MS1 run on Al1 Ga1 Ge1 La1 Zn1 [P4mm, tetragonal], 1/1 superlattice (remark: doubtful: it includes the strain energy of another functional's geometry) finished: formation energy per atom = -0.49 eV atom⁻¹
MS1 run on ScAlTe3 [Pmm2], 2 + 2 superlattice finished: formation energy per atom = -0.73 eV atom⁻¹